Simulation summary

ZrAg2 (I4/mmm, tetragonal) was studied in DFT-r2SCAN, where its RMS Fermi velocity v_F,rms equals 4.71 10⁵ m/s, its a-axis plasma frequency equals 3.24 eV, its plasma frequency for light polarized along b equals 3.24 eV and its intraband plasma frequency for c-axis polarisation equals 2.36 eV.

Sc3SeS3 (Cm, monoclinic) was studied in DFT-r2SCAN, where its RMS Fermi velocity v_F,rms equals 5.03 10⁵ m/s, its a-axis plasma frequency equals 2.59 eV, its plasma frequency for light polarized along b equals 3.67 eV and its intraband plasma frequency for c-axis polarisation equals 2.86 eV.

Within DFT-r2SCAN, Ca5B3N6 (Im-3m) is found to have an RMS Fermi velocity v_F,rms of 2.23 10⁵ m/s, an a-axis plasma frequency of 1.94 eV, a plasma frequency for light polarized along b of 1.94 eV and an intraband plasma frequency for c-axis polarisation of 1.94 eV.

cubic tantalum(III) nitride was studied in DFT-r2SCAN, where its RMS Fermi velocity v_F,rms equals 11.18 10⁵ m/s, its a-axis plasma frequency equals 10.89 eV, its plasma frequency for light polarized along b equals 10.89 eV and its intraband plasma frequency for c-axis polarisation equals 10.89 eV.

TaMo3 (Pm-3n, cubic) was studied in DFT-r2SCAN, where its RMS Fermi velocity v_F,rms equals 3.60 10⁵ m/s, its a-axis plasma frequency equals 3.92 eV, its plasma frequency for light polarized along b equals 3.92 eV and its intraband plasma frequency for c-axis polarisation equals 3.92 eV.

Ti4Rh3 (R-3, rhombohedral) was studied in DFT-r2SCAN, where its RMS Fermi velocity v_F,rms equals 2.33 10⁵ m/s, its a-axis plasma frequency equals 2.61 eV, its plasma frequency for light polarized along b equals 2.61 eV and its intraband plasma frequency for c-axis polarisation equals 3.36 eV.

Within DFT-r2SCAN, Sc2ZnN (Cmcm, orthorhombic) is found to have an RMS Fermi velocity v_F,rms of 3.26 10⁵ m/s, an a-axis plasma frequency of 4.28 eV, a plasma frequency for light polarized along b of 1.35 eV and an intraband plasma frequency for c-axis polarisation of 2.19 eV.

Within DFT-r2SCAN, Nb5Te4 (I4/m, tetragonal) is found to have an RMS Fermi velocity v_F,rms of 3.38 10⁵ m/s, an a-axis plasma frequency of 2.47 eV, a plasma frequency for light polarized along b of 2.47 eV and an intraband plasma frequency for c-axis polarisation of 3.16 eV.